Simulation summary

| Compound | Space group | Case | Functional | Remark | Result |
|---|---|---|---|---|---|
| bismuth(III) iodide | P-31m | bismuth self-interstitial (Bi_i) | DD-RSH-CAM | further charges may be stable | transition level above valence band (+3/+1) 1.93 eV; transition level below conduction band (+3/+1) 1.35 eV; transition level above valence band (+1/-1) 1.95 eV; transition level below conduction band (+1/-1) 1.32 eV |
| amorphous Ta2O5 | - | Y on Ta's site, mean over sites | r2SCAN | the same calculation in HSE06 failed its lab check; a learned potential made the glass | transition level above valence band (0/-1) 1.47 eV; transition level above valence band (-1/-2) 0.60 eV; transition level above valence band (0/-2) 1.03 eV |